{"compound": "Ca-Ag compound CaAg3", "space_group": "Pmmn", "method": "r2SCAN meta-GGA", "mean Bader basin volume (Ca) [Å³]": 13.5, "mean Bader basin volume (Ag) [Å³]": 23.0}